* rubidium thallium fluoride (RbTlF$_{4}$) (#164): DFT-HSE06 volume of the unit cell 203.2 Å³, number of atoms in the cell 12
* intermetallic MgZrRhAl (#216): DFT-PBEsol volume of the unit cell (Z = 4) 261.6 Å³